Calculated properties

Compound	Symmetry	Theory	Result
La4Sb2AsP	P2/m	r2SCAN+rVV10	C11 112 GPa; C12 34.9 GPa; C13 47.4 GPa; C22 112 GPa; C23 47.6 GPa; C33 102 GPa
RuPrGe	P4/nmm, #129	r²SCAN	C11 175 GPa; C12 61.8 GPa; C13 51.1 GPa; C33 102 GPa; C44 27.2 GPa; C66 91.0 GPa
Ga2ScLa2	C2/m, #12	r²SCAN	C11 60.0 GPa; C12 48.4 GPa; C13 28.6 GPa; C22 87.7 GPa; C23 37.1 GPa; C33 94.7 GPa
VInMgO4	P4_122, #91	r2SCAN+U	C11 283 GPa; C12 84.8 GPa; C13 146 GPa; C33 219 GPa; C44 83.3 GPa; C66 33.5 GPa
Zn2Ag2La3Si4	Immm, #71	r²SCAN	C44 63.4 GPa; C55 71.8 GPa; C66 58.8 GPa
C9H4MnN2O4	P2_1/c, #14	r2SCAN+rVV10	C46 5.1 GPa
PtLa3NTe	P2_1/m, #11	r2SCAN+rVV10	C11 63.6 GPa; C12 36.4 GPa; C13 27.3 GPa; C22 94.0 GPa; C23 24.8 GPa; C33 66.2 GPa
Bi2MgCaBa	Cmc2_1, #36	r2SCAN+rVV10	C11 76.0 GPa; C12 31.1 GPa; C13 18.7 GPa; C22 63.4 GPa; C23 12.5 GPa; C33 54.2 GPa
Sn2OF5	C2/m	r²SCAN	C46 2.2 GPa
C10H12CuN2O8S2	P21/c	r2SCAN+rVV10	C11 24.6 GPa; C12 16.8 GPa; C13 23.6 GPa; C22 26.2 GPa; C23 22.4 GPa; C33 82.3 GPa
Zn2SrO3	Immm, #71	r²SCAN	C11 193 GPa; C12 85.4 GPa; C13 75.1 GPa; C22 200 GPa; C23 126 GPa; C33 259 GPa
MgV4O10·4H2O	P-1, #2	r2SCAN+U	C11 87.9 GPa; C12 37.7 GPa; C13 19.1 GPa; C22 101 GPa; C23 33.6 GPa; C33 86.8 GPa
ZrSc2	C2/m, #12	r²SCAN	C11 116 GPa; C12 37.1 GPa; C13 41.8 GPa; C22 130 GPa; C23 42.3 GPa; C33 124 GPa
Al12Nb	Im-3, #204	r²SCAN	C11 131 GPa; C12 58.2 GPa; C44 22.5 GPa
V4Rh3Pt2	C2/m	r²SCAN	C46 13.8 GPa
Mo2Hg2O7	P-1, #2	r²SCAN	C11 123 GPa; C12 24.3 GPa; C13 63.2 GPa; C22 79.5 GPa; C23 8.3 GPa; C33 87.9 GPa
Al3ZnPd4Y2	P-4m2, #115	r²SCAN	C11 113 GPa; C12 102 GPa; C13 116 GPa; C33 127 GPa; C44 36.5 GPa; C66 19.0 GPa
SrGeTeO6	P-31c, #163	r²SCAN	C11 260 GPa; C12 111 GPa; C13 55.6 GPa; C33 129 GPa; C44 45.0 GPa; C15 19.8 GPa
Ca3Ni4Al2	C2/m	r²SCAN	C44 36.3 GPa; C55 21.3 GPa; C66 24.9 GPa; C15 -4.0 GPa; C25 4.8 GPa; C35 4.7 GPa
Nb2LaBa3O9	P-3m1, #164	r²SCAN	C11 224 GPa; C12 88.7 GPa; C13 98.0 GPa; C33 153 GPa; C44 76.3 GPa; C14 -18.1 GPa
ordered Mg7Hf0.5Zr0.5	Pm, #6	r²SCAN	C46 0.2 GPa
In(TeO3)Cl	P21/c	r2SCAN+rVV10	C44 43.0 GPa; C55 21.0 GPa; C66 11.5 GPa; C15 2.3 GPa; C25 -4.8 GPa; C35 -18.6 GPa
Mo2Ni3Pt4	C2/m	r²SCAN	C44 154 GPa; C55 97.2 GPa; C66 158 GPa; C15 20.7 GPa; C25 6.2 GPa; C35 -51.2 GPa
AlFeZr	Imma, #74	r²SCAN	C11 268 GPa; C12 49.3 GPa; C13 45.2 GPa; C22 236 GPa; C23 84.3 GPa; C33 210 GPa